Simulation summary

HSE06 run on Li4BeP2 (space group R3m) finished: total spin moment = 0.00 μB/formula unit
r2SCAN run on La6Nd2O10NF (space group No. 10) (remark: 4f moments left out) finished: net magnetic moment = 0.00 μB per formula unit
HSEsol run on Ge3Te2S4 (space group Fdd2) finished: total moment μ_tot = 0.00 μB per formula unit
r2SCAN+rVV10 run on Ga5Al10Sb8As7 (space group No. 5) finished: total moment μ_tot = 0.00 μB per formula unit
r2SCAN run on HfOs2 Laves phase finished: total spin moment = 0.00 μB/formula unit
revPBE run on FeCoF4 (space group No. 65) (remark: another spin order may be lower) finished: total moment μ_tot = 1.37 μB per formula unit
r2SCAN+rVV10 run on Rb2Ce2TiSe6 (space group No. 12) finished: total magnetic moment = 2.00 μB/formula unit
r2SCAN+U run on Na2CuCoF7 (space group No. 15) finished: magnetic moment = 0.00 μB/formula unit
r2SCAN run on PbGe15O32 (space group No. 65) finished: total magnetic moment per formula unit = 0.00 μB
r2SCAN run on SrHgO2 (space group No. 166) finished: total moment μ_tot = 0.00 μB per formula unit
HSE06 run on Pb2Pa2O7 (space group No. 65) finished: net moment m per formula unit = 0.00 Bohr magnetons
r2SCAN run on MnAu3 (space group No. 59) finished: magnetic moment = 4.4 μB per formula unit
r2SCAN+U+rVV10 run on TlCrSnCl6 (space group No. 149) finished: total spin moment = 0.00 μB per formula unit
r2SCAN+rVV10 run on La4Bi3 (space group No. 220) finished: magnetic moment per formula unit = 2.6 μB
r2SCAN run on SrLaCuN2 (space group I4mm) finished: magnetic moment = 0.00 μB per formula unit
r2SCAN run on Cd2PI (space group P212121) finished: net moment per formula unit = 0.00 μB
MS2 run on B19 TiAu (remark: other calculations of this phase find no net moment) finished: total magnetic moment = 1.13 μB per formula unit
LDA run on B20 manganese monosilicide finished: magnetic moment per formula unit = 0.7 μB
r2SCAN run on Ca3Ni8Au (space group No. 160) finished: magnetic moment = 2.72 μB/formula unit
r2SCAN run on YScSe2 (space group P-3m1) finished: net moment = 0.00 μB/formula unit
PBEsol run on CoTa2O6 (space group P42/mnm) (remark: other calculations of this phase find no net moment) finished: magnetic moment = 3.00 μB per formula unit
r2SCAN+rVV10 run on ZrZnBi2 (space group Pnma) finished: magnetic moment per formula unit = 0.00 μB
r2SCAN run on RbBaPtAu2 (space group No. 63) finished: magnetic moment = 0.00 μB per formula unit
r2SCAN+rVV10 run on Cu2F5 (space group No. 15) finished: total magnetic moment per formula unit = 0.00 μB